Compound	Space group	System	Functional	Result
VNiGe	No. 62	-	r2SCAN meta-GGA	maximum ρλ over the transport axes 222 ×10⁻¹⁶ Ω m²
chalcopyrite-type ZnSiP₂	-	neutral phosphorus vacancy (V_P), P-rich regime	r2SCAN meta-GGA	energy of formation 3.41 eV
Ba4SnO6	R-3c	O vacancy	the study of a defect in HSE06 (with r2SCAN's lattice and size correction)	donor ionisation energy EC − ED calculated with HSE06 1.51 eV; EA − E_VBM of the defect (HSE06) 4.09 eV; deepest defect level from the nearest band edge (HSE06) 1.63 eV
BaCa₂Sb₂	No. 164	T = 300 K	r2SCAN+rVV10	κL along a in a single 100 nm grain 2.2 W/mK; intragrain lattice thermal conductivity along b for a grain size of 100 nm 2.2 W/mK; phonon thermal conductivity in the c direction inside one 100 nm grain 2.4 W/mK